Crystal  Symmetry  Method  Remark  Energy ħω_pl of the lowest plasma resonance (highest-conductivity or mean polarisation) [eV]
CsNbPo₃  No. 194  r2SCAN+rVV10, for the best-conducting or the mean polarisation  -  11.88
Y₂InAl₃ intermetallic  No. 194  r2SCAN, for the best-conducting or the mean polarisation  -  13.87
BaBiPoTe₂  No. 129  r2SCAN, for the best-conducting or the mean polarisation  above a zero of ε1 at 3.80 eV that is too damped to count  12.84
HgTi₂Si₂N₅  No. 156  r2SCAN+rVV10, for the best-conducting or the mean polarisation  -  14.82